r²SCAN+rVV10 predicts that orthorhombic La₄SbAs₃ in Pmmm, orthorhombic has an interband contribution to ε_2 at 3 eV of 9.6 and an interband contribution to ε_2 at 5 eV of 8.2. r²SCAN gives tetragonal Ca₂Ir₃PdSn₄ in P4̄m2, tetragonal an interband contribution to ε_2 at 0.5 eV of 84, an interband contribution to ε_2 at 0.75 eV of 61, an interband contribution to ε_2 at 1 eV of 39, an interband contribution to ε_2 at 1.25 eV of 34, an interband contribution to ε_2 at 1.5 eV of 22 and an interband contribution to ε_2 at 2 eV of 10. r²SCAN predicts that MgZr6Zn23 in Fm-3m has an interband contribution to ε_2 at 3 eV of 17 and an interband contribution to ε_2 at 5 eV of 11. r²SCAN gives Mg5Pt4Ge in P4/mmm an interband contribution to ε_2 at 3 eV of 6.0 and an interband contribution to ε_2 at 5 eV of 5.1. r²SCAN gives tetragonal Er₂Au₂In in P4/mbm, tetragonal an interband contribution to ε_2 at 3 eV of 12 and an interband contribution to ε_2 at 5 eV of 5.1. r²SCAN predicts that cubic Y₆Mg₂₃Te in Fm3̄m, cubic has an interband contribution to ε_2 at 3 eV of 8.6 and an interband contribution to ε_2 at 5 eV of 2.8. r²SCAN gives tetragonal Ca₂Rh₄Sn₃Sb in P4̄m2, tetragonal an interband contribution to ε_2 at 0.5 eV of 75, an interband contribution to ε_2 at 0.75 eV of 46, an interband contribution to ε_2 at 1 eV of 36, an interband contribution to ε_2 at 1.25 eV of 33, an interband contribution to ε_2 at 1.5 eV of 25 and an interband contribution to ε_2 at 2 eV of 11. r²SCAN gives tetragonal V₄Ru₄Rh₅ in I4/m, tetragonal an interband contribution to ε_2 at 0.5 eV of 153, an interband contribution to ε_2 at 0.75 eV of 94, an interband contribution to ε_2 at 1 eV of 73, an interband contribution to ε_2 at 1.25 eV of 64, an interband contribution to ε_2 at 1.5 eV of 63 and an interband contribution to ε_2 at 2 eV of 50. r²SCAN gives Nd3Cu4Sn4 in Immm an interband contribution to ε_2 at 0.5 eV of 29, an interband contribution to ε_2 at 0.75 eV of 22, an interband contribution to ε_2 at 1 eV of 19, an interband contribution to ε_2 at 1.25 eV of 26, an interband contribution to ε_2 at 1.5 eV of 22 and an interband contribution to ε_2 at 2 eV of 18. r²SCAN predicts that orthorhombic La₅Ru₂Pt₂ in Cmce, orthorhombic has an interband contribution to ε_2 at 3 eV of 16 and an interband contribution to ε_2 at 5 eV of 7.3. r²SCAN predicts that hexagonal MgRh₆P₄ in P6̄m2, hexagonal has an interband contribution to ε_2 at 0.5 eV of 40, an interband contribution to ε_2 at 0.75 eV of 34, an interband contribution to ε_2 at 1 eV of 26, an interband contribution to ε_2 at 1.25 eV of 24, an interband contribution to ε_2 at 1.5 eV of 17 and an interband contribution to ε_2 at 2 eV of 18. r²SCAN predicts that SrLaAgZn in P4mm has an interband contribution to ε_2 at 3 eV of 6.5 and an interband contribution to ε_2 at 5 eV of 4.2. r²SCAN+rVV10 predicts that AgSnSe in P21/c has an interband contribution to ε_2 at 0.5 eV of 9.4, an interband contribution to ε_2 at 0.75 eV of 6.8, an interband contribution to ε_2 at 1 eV of 6.0, an interband contribution to ε_2 at 1.25 eV of 6.9, an interband contribution to ε_2 at 1.5 eV of 11 and an interband contribution to ε_2 at 2 eV of 13. r²SCAN gives tetragonal NbVMo₄ in P4/mmm, tetragonal an interband contribution to ε_2 at 0.5 eV of 54, an interband contribution to ε_2 at 0.75 eV of 48, an interband contribution to ε_2 at 1 eV of 42, an interband contribution to ε_2 at 1.25 eV of 40, an interband contribution to ε_2 at 1.5 eV of 32 and an interband contribution to ε_2 at 2 eV of 26. r²SCAN predicts that trigonal AcScPd₂Ga₂ in P3̄m1, trigonal has an interband contribution to ε_2 at 3 eV of 9.5 and an interband contribution to ε_2 at 5 eV of 7.3. r²SCAN predicts that tetragonal Dy₂Ni₂Sn in P4/mbm, tetragonal has an interband contribution to ε_2 at 0.5 eV of 54, an interband contribution to ε_2 at 0.75 eV of 58, an interband contribution to ε_2 at 1 eV of 29, an interband contribution to ε_2 at 1.25 eV of 26, an interband contribution to ε_2 at 1.5 eV of 28 and an interband contribution to ε_2 at 2 eV of 19. r²SCAN predicts that tetragonal ScNi₂Ga₂ in I4/mmm, tetragonal has an interband contribution to ε_2 at 0.5 eV of 86, an interband contribution to ε_2 at 0.75 eV of 42, an interband contribution to ε_2 at 1 eV of 36, an interband contribution to ε_2 at 1.25 eV of 17, an interband contribution to ε_2 at 1.5 eV of 15 and an interband contribution to ε_2 at 2 eV of 12. r²SCAN gives hexagonal Nb₄InSiC₂ in P6̄m2, hexagonal an interband contribution to ε_2 at 0.5 eV of 42, an interband contribution to ε_2 at 0.75 eV of 47, an interband contribution to ε_2 at 1 eV of 37, an interband contribution to ε_2 at 1.25 eV of 35, an interband contribution to ε_2 at 1.5 eV of 20 and an interband contribution to ε_2 at 2 eV of 22. r²SCAN gives tetragonal Ca₂Pt₄GaSn₃ in P4̄m2, tetragonal an interband contribution to ε_2 at 3 eV of 6.1 and an interband contribution to ε_2 at 5 eV of 6.5. r²SCAN gives orthorhombic Ba₂Cu₃Si₅ in Ibam, orthorhombic an interband contribution to ε_2 at 3 eV of 15 and an interband contribution to ε_2 at 5 eV of 8.3. r²SCAN gives orthorhombic TiZn in Pmma, orthorhombic an interband contribution to ε_2 at 0.5 eV of 43, an interband contribution to ε_2 at 0.75 eV of 25, an interband contribution to ε_2 at 1 eV of 22, an interband contribution to ε_2 at 1.25 eV of 23, an interband contribution to ε_2 at 1.5 eV of 24 and an interband contribution to ε_2 at 2 eV of 25. r²SCAN gives CaMg5Sn6 in C2/m an interband contribution to ε_2 at 0.5 eV of 73, an interband contribution to ε_2 at 0.75 eV of 51, an interband contribution to ε_2 at 1 eV of 32, an interband contribution to ε_2 at 1.25 eV of 21, an interband contribution to ε_2 at 1.5 eV of 21 and an interband contribution to ε_2 at 2 eV of 24. r²SCAN gives Nb14InSn in Cmmm an interband contribution to ε_2 at 0.5 eV of 93, an interband contribution to ε_2 at 0.75 eV of 58, an interband contribution to ε_2 at 1 eV of 47, an interband contribution to ε_2 at 1.25 eV of 42, an interband contribution to ε_2 at 1.5 eV of 38 and an interband contribution to ε_2 at 2 eV of 24. r²SCAN gives cubic Sc₂AgIn in Fm3̄m, cubic an interband contribution to ε_2 at 0.5 eV of 79, an interband contribution to ε_2 at 0.75 eV of 22, an interband contribution to ε_2 at 1 eV of 20, an interband contribution to ε_2 at 1.25 eV of 19, an interband contribution to ε_2 at 1.5 eV of 17 and an interband contribution to ε_2 at 2 eV of 15. r²SCAN+rVV10 predicts that monoclinic La₆BiAs₂S₃ in C2/m, monoclinic has an interband contribution to ε_2 at 0.5 eV of 20, an interband contribution to ε_2 at 0.75 eV of 5.8, an interband contribution to ε_2 at 1 eV of 2.7, an interband contribution to ε_2 at 1.25 eV of 1.6, an interband contribution to ε_2 at 1.5 eV of 1.5 and an interband contribution to ε_2 at 2 eV of 3.7. r²SCAN gives orthorhombic Er₆Ni₂Ga in Immm, orthorhombic an interband contribution to ε_2 at 0.5 eV of 61, an interband contribution to ε_2 at 0.75 eV of 44, an interband contribution to ε_2 at 1 eV of 40, an interband contribution to ε_2 at 1.25 eV of 31, an interband contribution to ε_2 at 1.5 eV of 28 and an interband contribution to ε_2 at 2 eV of 20. r²SCAN predicts that cubic Nb₆PtAu in Pm3̄, cubic has an interband contribution to ε_2 at 3 eV of 18 and an interband contribution to ε_2 at 5 eV of 10. r²SCAN+U predicts that cubic Sr₄NiFe₃O₁₂ in Im3̄m, cubic has an interband contribution to ε_2 at 0.5 eV of 9.3, an interband contribution to ε_2 at 0.75 eV of 8.2, an interband contribution to ε_2 at 1 eV of 6.7, an interband contribution to ε_2 at 1.25 eV of 6.0, an interband contribution to ε_2 at 1.5 eV of 6.5 and an interband contribution to ε_2 at 2 eV of 3.7. r²SCAN gives tetragonal Ta₄NbGe₃ in I4/mcm, tetragonal an interband contribution to ε_2 at 3 eV of 16 and an interband contribution to ε_2 at 5 eV of 12. r²SCAN gives tetragonal Nb₄AlSb₂ in I4/mcm, tetragonal an interband contribution to ε_2 at 3 eV of 17 and an interband contribution to ε_2 at 5 eV of 12. r²SCAN predicts that rhombohedral WGa₁₂Al₆ in R3̄, rhombohedral has an interband contribution to ε_2 at 0.5 eV of 143, an interband contribution to ε_2 at 0.75 eV of 90, an interband contribution to ε_2 at 1 eV of 66, an interband contribution to ε_2 at 1.25 eV of 50, an interband contribution to ε_2 at 1.5 eV of 50 and an interband contribution to ε_2 at 2 eV of 34. r²SCAN+rVV10 gives WMoTe2S2 in P-6m2 an interband contribution to ε_2 at 0.5 eV of 0.04, an interband contribution to ε_2 at 0.75 eV of 0.04, an interband contribution to ε_2 at 1 eV of 0.15, an interband contribution to ε_2 at 1.25 eV of 5.2, an interband contribution to ε_2 at 1.5 eV of 6.8 and an interband contribution to ε_2 at 2 eV of 11.